| formula | symmetry | functional | directionally averaged hole effective mass (harmonic mean) [mₑ] |
|---|---|---|---|
| NaNCO | R3m | GLLB-SC | 2.275 |
| c-BP | - | RPBE+D3 | 0.280 |